Computed values

With r2SCAN+U, we obtain for Tl3UF8 [I4/mmm] an electron density-of-states effective mass of 21 m_e, an electron effective density of states (Nc) at room temperature of 2.4e+21 per cm³, an energy of the next same-spin conduction band above the lowest conduction band of 0.00 eV, an exchange splitting between the conduction band minima of the two spin channels of 0.74 eV, a hole mass of 4.0 m_e and a DOS effective mass m*_DOS (holes) of 4.2 m_e. With r2SCAN+rVV10, we obtain for trigonal Cs2LiLaI6 [P-3m1] an electron density-of-states effective mass of 1.5 m_e, an electron effective density of states (Nc) at room temperature of 4.4e+19 per cm³, an energy offset of the second conduction band from the first of 0.04 eV, a hole mass of 1.2 m_e, a DOS effective mass m*_DOS (holes) of 1.2 m_e and a valence band effective density of states N_v at room temperature of 3.1e+19 per cm³. With r2SCAN+rVV10, we obtain for triclinic BiC3N3H6S6 [P-1] an electron density-of-states effective mass of 2.9 m_e, an electron effective density of states (Nc) at room temperature of 1.2e+20 per cm³, an energy offset of the second conduction band from the first of 0.01 eV, a hole mass of 5.4 m_e, a DOS effective mass m*_DOS (holes) of 6.2 m_e and a valence band effective density of states N_v at room temperature of 3.8e+20 per cm³. Calculations on trigonal TlErGeBr6 [P312] with r2SCAN+rVV10 yield an electron density-of-states effective mass of 4.3 m_e, an electron effective density of states (Nc) at room temperature of 2.2e+20 per cm³, an energy offset of the second conduction band from the first of 0.12 eV, a hole mass of 1.7 m_e, a DOS effective mass m*_DOS (holes) of 1.7 m_e and a valence band effective density of states N_v at room temperature of 5.7e+19 per cm³. With r²SCAN, we obtain for monoclinic MgAlO(PO4) [P21/c] an electron density-of-states effective mass of 0.49 m_e, an electron effective density of states (Nc) at room temperature of 8.6e+18 per cm³, an energy offset of the second conduction band from the first of 1.43 eV, a hole mass of 5.3 m_e, a DOS effective mass m*_DOS (holes) of 6.7 m_e and a valence band effective density of states N_v at room temperature of 4.3e+20 per cm³. With r2SCAN+rVV10, we obtain for trigonal CsKPaCl6 [P-31c] an electron density-of-states effective mass of 17 m_e, an electron effective density of states (Nc) at room temperature of 1.8e+21 per cm³, an energy of the next same-spin conduction band above the lowest conduction band of 0.00 eV, an exchange splitting between the conduction band minima of the two spin channels of 0.37 eV, a DOS effective mass m*_DOS (holes) of 21 m_e and a valence band effective density of states N_v at room temperature of 2.4e+21 per cm³. Calculations on monoclinic Cs3AgCu2Cl8 [C2/m] with r2SCAN+rVV10 yield an electron density-of-states effective mass of 6.2 m_e, an electron effective density of states (Nc) at room temperature of 3.9e+20 per cm³, an energy of the next same-spin conduction band above the lowest conduction band of 0.01 eV, a hole mass of 2.9 m_e, a DOS effective mass m*_DOS (holes) of 4.5 m_e and a valence band effective density of states N_v at room temperature of 2.4e+20 per cm³. Calculations on orthorhombic CeTcH4 [Ama2] with r²SCAN yield an electron density-of-states effective mass of 5.2 m_e, an electron effective density of states (Nc) at room temperature of 3e+20 per cm³, an energy of the next same-spin conduction band above the lowest conduction band of 0.02 eV, a hole mass of 24 m_e, a DOS effective mass m*_DOS (holes) of 19 m_e and a valence band effective density of states N_v at room temperature of 2e+21 per cm³. With r2SCAN+rVV10, we obtain for rhombohedral AcAgTeSe [R-3m] an electron density-of-states effective mass of 0.40 m_e, an electron effective density of states (Nc) at room temperature of 6.4e+18 per cm³, an energy offset of the second conduction band from the first of 0.63 eV, a hole mass of 1.1 m_e, a DOS effective mass m*_DOS (holes) of 3.2 m_e and a valence band effective density of states N_v at room temperature of 1.4e+20 per cm³. Calculations on K2VBr5 [C2] with r2SCAN+U+rVV10 yield an electron density-of-states effective mass of 14 m_e, an electron effective density of states (Nc) at room temperature of 1.4e+21 per cm³, an energy of the next same-spin conduction band above the lowest conduction band of 0.00 eV, a hole mass of 17 m_e, a DOS effective mass m*_DOS (holes) of 11 m_e and a valence band effective density of states N_v at room temperature of 8.7e+20 per cm³. Calculations on triclinic Ca2LaCu2GaO7 [P1] with r²SCAN yield an electron density-of-states effective mass of 2.0 m_e, an electron effective density of states (Nc) at room temperature of 7e+19 per cm³, an energy of the next same-spin conduction band above the lowest conduction band of 0.24 eV, an exchange splitting between the conduction band minima of the two spin channels of 0.01 eV, a hole mass of 0.58 m_e and a DOS effective mass m*_DOS (holes) of 1.3 m_e. Calculations on tetragonal Sr4F9 [I4/mmm] with r²SCAN yield an electron density-of-states effective mass of 6.5 m_e, an electron effective density of states (Nc) at room temperature of 4.2e+20 per cm³, a hole mass of 3.7 m_e, a DOS effective mass m*_DOS (holes) of 5.4 m_e, a valence band effective density of states N_v at room temperature of 3.1e+20 per cm³ and an E(VB) − E(VB−1) in the spin channel of the valence-band maximum of 0.03 eV. Calculations on triclinic FeB2O4 [P-1] with r2SCAN+U yield an electron density-of-states effective mass of 36 m_e, an electron effective density of states (Nc) at room temperature of 5.4e+21 per cm³, an energy of the next same-spin conduction band above the lowest conduction band of 0.00 eV, a hole mass of 21 m_e, a DOS effective mass m*_DOS (holes) of 17 m_e and a valence band effective density of states N_v at room temperature of 1.7e+21 per cm³. Calculations on La2AgSbS5 [Cmc21] with r²SCAN yield an electron density-of-states effective mass of 0.79 m_e, an electron effective density of states (Nc) at room temperature of 1.8e+19 per cm³, an energy offset of the second conduction band from the first of 0.60 eV, a hole mass of 0.81 m_e, a DOS effective mass m*_DOS (holes) of 1.3 m_e and a valence band effective density of states N_v at room temperature of 3.7e+19 per cm³. With r²SCAN, we obtain for rhombohedral Ge3Ir2Te3 [R-3] an electron density-of-states effective mass of 0.57 m_e, an electron effective density of states (Nc) at room temperature of 1.1e+19 per cm³, an energy offset of the second conduction band from the first of 0.00 eV, a hole mass of 0.15 m_e, a DOS effective mass m*_DOS (holes) of 0.14 m_e and a valence band effective density of states N_v at room temperature of 1.3e+18 per cm³. With r2SCAN+rVV10, we obtain for monoclinic RbVOCl4 [C2] an electron density-of-states effective mass of 8.6 m_e, an electron effective density of states (Nc) at room temperature of 6.3e+20 per cm³, an energy offset of the second conduction band from the first of 1.35 eV, a hole mass of 3.8 m_e, a DOS effective mass m*_DOS (holes) of 7.5 m_e and a valence band effective density of states N_v at room temperature of 5.1e+20 per cm³. Calculations on trigonal NaCaYCl6 [P-31c] with r2SCAN+rVV10 yield an electron density-of-states effective mass of 4.1 m_e, an electron effective density of states (Nc) at room temperature of 2.1e+20 per cm³, an energy offset of the second conduction band from the first of 0.00 eV, a hole mass of 2.5 m_e, a DOS effective mass m*_DOS (holes) of 3.6 m_e and a valence band effective density of states N_v at room temperature of 1.7e+20 per cm³. With r2SCAN+rVV10, we obtain for triclinic C26H20O4 [P-1] an electron density-of-states effective mass of 9.5 m_e, an electron effective density of states (Nc) at room temperature of 7.4e+20 per cm³, an energy offset of the second conduction band from the first of 0.00 eV, a hole mass of 8.2 m_e, a DOS effective mass m*_DOS (holes) of 9.9 m_e and a valence band effective density of states N_v at room temperature of 7.9e+20 per cm³. With r2SCAN+rVV10, we obtain for C8H21NO3Se [P-1] an electron density-of-states effective mass of 10 m_e, an electron effective density of states (Nc) at room temperature of 8.3e+20 per cm³, an energy offset of the second conduction band from the first of 0.15 eV, a DOS effective mass m*_DOS (holes) of 20 m_e, a valence band effective density of states N_v at room temperature of 2.2e+21 per cm³ and an energy separation between the two highest valence bands of 0.00 eV. With r2SCAN+rVV10, we obtain for CsTl2Br2Cl [I4/mmm] an electron density-of-states effective mass of 2.2 m_e, an electron effective density of states (Nc) at room temperature of 8e+19 per cm³, an energy offset of the second conduction band from the first of 0.01 eV, a hole mass of 0.70 m_e, a DOS effective mass m*_DOS (holes) of 1.9 m_e and a valence band effective density of states N_v at room temperature of 6.7e+19 per cm³. Calculations on Eu2IBr3 [P63mc] with r2SCAN+rVV10 yield an electron density-of-states effective mass of 1.2 m_e, an electron effective density of states (Nc) at room temperature of 3.2e+19 per cm³, an energy of the next same-spin conduction band above the lowest conduction band of 0.00 eV, an exchange splitting between the conduction band minima of the two spin channels of 0.57 eV, a hole mass of 26 m_e and a DOS effective mass m*_DOS (holes) of 20 m_e. With r2SCAN+rVV10, we obtain for Ca3AsBr2Cl [P4/mmm] an electron density-of-states effective mass of 0.94 m_e, an electron effective density of states (Nc) at room temperature of 2.3e+19 per cm³, an energy offset of the second conduction band from the first of 0.00 eV, a hole mass of 0.56 m_e, a DOS effective mass m*_DOS (holes) of 0.80 m_e and a valence band effective density of states N_v at room temperature of 1.8e+19 per cm³. With r²SCAN, we obtain for monoclinic RbZnPO4 [P21] an electron density-of-states effective mass of 0.48 m_e, an electron effective density of states (Nc) at room temperature of 8.4e+18 per cm³, an energy offset of the second conduction band from the first of 1.70 eV, a hole mass of 4.7 m_e, a DOS effective mass m*_DOS (holes) of 7.4 m_e and a valence band effective density of states N_v at room temperature of 5.1e+20 per cm³. Calculations on rhombohedral ordered In0.5Ga0.5I [R-3m] with r2SCAN+rVV10 yield an electron density-of-states effective mass of 0.58 m_e, an electron effective density of states (Nc) at room temperature of 1.1e+19 per cm³, an energy offset of the second conduction band from the first of 1.05 eV, a hole mass of 0.26 m_e, a DOS effective mass m*_DOS (holes) of 0.32 m_e and a valence band effective density of states N_v at room temperature of 4.5e+18 per cm³. With r2SCAN+U, we obtain for orthorhombic LiU3O8 [Amm2] an electron density-of-states effective mass of 23 m_e, an electron effective density of states (Nc) at room temperature of 2.8e+21 per cm³, an energy of the next same-spin conduction band above the lowest conduction band of 0.00 eV, a hole mass of 21 m_e, a DOS effective mass m*_DOS (holes) of 19 m_e and a valence band effective density of states N_v at room temperature of 2e+21 per cm³. Calculations on rhombohedral PbIn2SnCl6 [R3] with r2SCAN+rVV10 yield an electron density-of-states effective mass of 3.2 m_e, an electron effective density of states (Nc) at room temperature of 1.5e+20 per cm³, an energy offset of the second conduction band from the first of 0.04 eV, a hole mass of 4.1 m_e, a DOS effective mass m*_DOS (holes) of 4.0 m_e and a valence band effective density of states N_v at room temperature of 2e+20 per cm³. Calculations on triclinic C10H12N2O2S [P-1] with r2SCAN+rVV10 yield an electron density-of-states effective mass of 6.5 m_e, an electron effective density of states (Nc) at room temperature of 4.2e+20 per cm³, an energy offset of the second conduction band from the first of 0.06 eV, a hole mass of 14 m_e, a DOS effective mass m*_DOS (holes) of 12 m_e and a valence band effective density of states N_v at room temperature of 1e+21 per cm³. Calculations on Ba2Cu(PO4)2 [C2/m] with r²SCAN yield an electron density-of-states effective mass of 13 m_e, an electron effective density of states (Nc) at room temperature of 1.2e+21 per cm³, an energy of the next same-spin conduction band above the lowest conduction band of 2.70 eV, a hole mass of 15 m_e, a DOS effective mass m*_DOS (holes) of 11 m_e and a valence band effective density of states N_v at room temperature of 9.4e+20 per cm³. Calculations on monoclinic Na2LiB5P2O14 [P21/m] with r²SCAN yield an electron density-of-states effective mass of 0.66 m_e, an electron effective density of states (Nc) at room temperature of 1.3e+19 per cm³, an energy offset of the second conduction band from the first of 1.35 eV, a hole mass of 11 m_e, a DOS effective mass m*_DOS (holes) of 8.1 m_e and a valence band effective density of states N_v at room temperature of 5.8e+20 per cm³. Calculations on Cs2PbNiBr6 [Fm-3m] with r2SCAN+U+rVV10 yield an electron density-of-states effective mass of 5.7 m_e, an electron effective density of states (Nc) at room temperature of 3.4e+20 per cm³, an energy of the next same-spin conduction band above the lowest conduction band of 0.00 eV, a hole mass of 0.84 m_e, a DOS effective mass m*_DOS (holes) of 1.7 m_e and a valence band effective density of states N_v at room temperature of 5.5e+19 per cm³. With r²SCAN, we obtain for tetragonal ordered LiBr0.5Cl0.5 [P-4m2] an electron density-of-states effective mass of 0.49 m_e, an electron effective density of states (Nc) at room temperature of 8.5e+18 per cm³, an energy offset of the second conduction band from the first of 0.64 eV, a hole mass of 1.9 m_e, a DOS effective mass m*_DOS (holes) of 12 m_e and a valence band effective density of states N_v at room temperature of 1.1e+21 per cm³. Calculations on orthorhombic SrLu2O4 [Pnma] with r²SCAN yield an electron density-of-states effective mass of 0.75 m_e, an electron effective density of states (Nc) at room temperature of 1.6e+19 per cm³, an energy offset of the second conduction band from the first of 0.43 eV, a hole mass of 2.9 m_e, a DOS effective mass m*_DOS (holes) of 5.1 m_e and a valence band effective density of states N_v at room temperature of 2.9e+20 per cm³.